{"compound": "TaAgK₂S₄", "space_group": "Fddd", "method": "r2SCAN+rVV10", "distance to the next valence band [eV]": 0.00}
{"compound": "TiAgCa₄N₂", "space_group": "Amm2", "method": "PBEsol", "density of states within about 0.2 eV of the Fermi level [states/eV per atom]": 0.488, "spin polarisation near the Fermi level [%]": 29.69, "largest spin moment on one atom [μB]": 1.665}
{"compound": "SnNa₂K₃P₃", "space_group": "Cmce", "system": "carbon dopant on a phosphorus site, 8f lattice site located at 0, 0.2, 0.41", "method": "r2SCAN+rVV10 with HSE06 band edges", "transition level above valence band (+2/+1) [eV]": 0.04, "transition level below conduction band (+2/+1) [eV]": 1.79, "transition level above valence band (+1/0) [eV]": 0.49, "transition level below conduction band (+1/0) [eV]": 1.34, "transition level above valence band (0/-1) [eV]": 1.22, "transition level below conduction band (0/-1) [eV]": 0.61}
{"compound": "CeNa₃F₈", "space_group": "Pm3̄m", "method": "HSE06", "sizes of the largest moments within atomic spheres (F) [μB]": 0.14}
{"compound": "AlKTe₂", "space_group": "C2/c", "system": "(001) face", "method": "band alignment in G0W0 (on r2SCAN's bands)", "surface ionisation energy by G0W0 at the most stable face [eV]": 6.08, "surface electron affinity by G0W0 [eV]": 2.40}
{"compound": "C₂HgN₂", "space_group": "I4̄2d", "system": "P = 2 GPa", "method": "HSE06+BSE", "binding energy of the lowest direct exciton [eV]": 1.374, "energy of the lowest bright exciton [eV]": 5.124, "refractive index at 589 nm with excitons": 1.811, "expt.": "C2HgN2 (I-42d) at ambient pressure: refractive index 1.645 (at 589 nm, 298 K)"}
{"compound": "silver indium sulfide", "space_group": "R3̄m", "system": "conduction electrons", "method": "HSE06+SOC", "Seebeck coefficient at 300 K (doping 1e+18 per cm³) [μV/K]": -446, "Seebeck coefficient at 300 K (doping 1e+19 per cm³) [μV/K]": -252, "Seebeck coefficient at 300 K (doping 1e+20 per cm³) [μV/K]": -89}
{"compound": "BaS3", "space_group": "Aea2", "system": "+1.2% uniaxial strain along [010]", "method": "r2SCAN", "remark": "without LO-TO splitting", "highest zone-center phonon [cm-1]": 477}
{"compound": "PbAlO(BO3)", "space_group": "Pnma", "system": "holes", "method": "r2SCAN+SOC", "highest power factor over relaxation time (300 K) [×10¹⁰ W/(m K² s)]": 5.2, "highest power factor over relaxation time (600 K) [×10¹⁰ W/(m K² s)]": 14, "highest power factor over relaxation time (900 K) [×10¹⁰ W/(m K² s)]": 22}
{"compound": "Ac₃TlRb₄O₈", "space_group": "R3̄m", "method": "r2SCAN", "theoretical band gap [eV]": 1.12}
{"compound": "Sr₂Rb₂TeO₆", "space_group": "C2/m", "method": "r2SCAN", "mean Bader basin volume (Rb) [Å³]": 26.5, "mean Bader basin volume (Sr) [Å³]": 17.6, "mean Bader basin volume (Te) [Å³]": 8.9, "mean Bader basin volume (O) [Å³]": 17.1}
{"compound": "Ni₄ZrHfSi₄", "space_group": "Cmmm", "system": "m/n superlattice, m = 1, n = 1", "method": "HSE06", "theoretical band gap [eV]": 0.00}
{"compound": "BiRhAs", "space_group": "P2₁/c", "method": "r2SCAN", "elastic constant (C11) [GPa]": 203, "elastic constant (C12) [GPa]": 71.3, "elastic constant (C13) [GPa]": 66.9, "elastic constant (C22) [GPa]": 244, "elastic constant (C23) [GPa]": 61.4, "elastic constant (C33) [GPa]": 203}
{"compound": "CaSb4O4(SO4)2(OH)2·2H2O", "space_group": "C2/c", "method": "r2SCAN+rVV10", "electrons per atom (filled shells, S 3p)": 1.2, "band centre from the valence band top (filled shells, S 3p) [eV]": -6.13, "electrons per atom (filled shells, O 2p)": 5.0, "band centre from the valence band top (filled shells, O 2p) [eV]": -3.19}
{"compound": "RhPuH₅", "space_group": "Immm", "method": "r2SCAN", "volume [Å³/atom]": 9.0}
{"compound": "DyAl3Cl12", "space_group": "P3112", "method": "r2SCAN+rVV10", "remark": "without LO-TO splitting", "highest zone-center phonon [cm-1]": 585}